- double perovskite NiO<sub>6</sub>Sr<sub>2</sub>Te (space group C2/m, #12): DFT-PBE (remark: other calculations of this phase find no net moment) net magnetic moment 2.0 μB per formula unit
- GaPd<sub>5</sub>Se (space group P4/mmm, #123): DFT-r2SCAN net magnetic moment 0.00 μB per formula unit
- CrO<sub>8</sub>RbS<sub>2</sub> (space group P-3, #147): mBJ net moment per formula unit 3.0 μB
- Ba<sub>2</sub>LaO<sub>6</sub>Ru (space group P-1, #2): DFT-r2SCAN (remark: not the ground state) magnetic moment 3.0 μB/formula unit
- Co<sub>3</sub>Ge<sub>2</sub>SiZr<sub>3</sub> (space group P-6, #174): DFT (LDA) (remark: doubtful) magnetic moment per formula unit 0.00 μB
- AlCo<sub>2</sub> (space group Fd-3m, #227): DFT-r2SCAN (remark: another spin order may be lower) magnetic moment per formula unit 3.34 μB
- Cl<sub>6</sub>FeMnRb<sub>2</sub> (space group Immm, #71): r2SCAN+U+rVV10 net magnetic moment 1.0 μB per formula unit
- PtSb2S4 (space group P21/m): HSE06+D3 net magnetic moment 0.00 μB/formula unit
- Li<sub>5</sub>O<sub>8</sub>Sc<sub>2</sub>Ta (space group C2, #5): DFT-HSE06 total spin moment 0.00 μB per formula unit
- magnesium molybdate (space group P-1, #2): DFT-r2SCAN magnetic moment 0.00 μB/formula unit
- NaGaO2 (space group Pna21): DFT-r2SCAN total moment μ<sub>tot</sub> 0.00 μB per formula unit
- Co<sub>2</sub>Ni (space group P-3m1, #164): DFT-r2SCAN total magnetic moment 4.31 μB per formula unit
- Pd4Zn3Al (space group I4/mmm): DFT-r2SCAN magnetic moment 0.00 μB per formula unit
- CoF<sub>3</sub>Na (space group P2<sub>1</sub>/c, #14): r2SCAN+U total magnetic moment per formula unit 0.00 Bohr magnetons
- ZrSiO4 (space group I41/amd): r2SCANh magnetic moment 0.00 μB/formula unit
- GeMn<sub>6</sub>N<sub>2</sub>Zn (space group P4/mmm, #123): DFT-PBEsol total spin moment 5.84 μB per formula unit
- Sb2O(SeO3)2 (space group Imm2): HSE06+D3 net magnetic moment 0.00 μB/formula unit
- SrFe2Sb2 (space group P-3m1): MS-B86bl (remark: another spin order may be lower) magnetic moment 5.50 μB per formula unit
- Cu2GeO3 (space group Cc): B3LYP net magnetic moment 0.00 μB/formula unit
- AgCl<sub>3</sub>Mg (space group Cmcm, #63): DFT-r2SCAN total moment μ<sub>tot</sub> 0.00 μB per formula unit
- Br<sub>5</sub>Ce<sub>2</sub>I<sub>2</sub>La (space group I4/mmm, #139): DFT-HSE06 magnetic moment 3.0 μB per formula unit
- cesium germanium bromide (space group Amm2, #38): DFT-r2SCAN magnetic moment 0.00 μB per formula unit
- Co<sub>3</sub>FeGe<sub>2</sub>O<sub>8</sub> (space group C2/m, #12): PBE+U (remark: another spin order may be lower) total spin moment 0.99 μB per formula unit
- MoO<sub>8</sub>Ta<sub>2</sub> (space group Cmm2, #35): r2SCAN+rVV10 net magnetic moment 0.00 μB per formula unit
- molybdenum tetrasulfide (space group I4/mcm, #140): r2SCAN+rVV10 magnetic moment 0.00 μB/formula unit
- Mn<sub>18</sub>Sc<sub>3</sub>Sn<sub>19</sub> (space group Cm, #8): DFT-r2SCAN (remark: the magnetic order is undecided) total magnetic moment per formula unit 5.54 μB
- Mo2NH (space group R-3m): DFT-PBEsol magnetic moment 0.00 μB/formula unit
- Ca2ZnRuO6 (space group C2/m): DFT-r2SCAN total moment μ<sub>tot</sub> 2.0 μB per formula unit
- AlCdMgN<sub>5</sub>Si<sub>2</sub> (space group I-42d, #122): DFT-HSE06 net moment per formula unit 0.00 μB
- Cs2CrF6 (space group Fm-3m): DFT-r2SCAN net magnetic moment 2.00 μB/formula unit
- BaCd (space group Pm-3m): DFT-r2SCAN total spin moment 0.00 μB per formula unit
- B<sub>2</sub>Mn<sub>2</sub>O<sub>6</sub>Sr (space group I-42m, #121): DFT-r2SCAN magnetic moment 0.00 μB per formula unit